DFT results

| crystal | symmetry | case | functional | result |
|---|---|---|---|---|
| Ag2SrBaTe2F2 | P4mm, No. 99 | potassium incorporated on the barium sublattice | HSE06 | (0/−1) level relative to the valence band maximum 0.07 eV; (0/−1) level's depth below the conduction band minimum 2.22 eV |
| Sr3In2Ge3O12 | Ia-3d | - | r²SCAN + SOC | valence-band spin splitting Δv 0.00 meV; valence-band spin-splitting coefficient α 0.00 eV Å; spin-orbit-induced spin splitting in the conduction band 0.00 meV; conduction-band spin-splitting constant α 0.00 eV Å |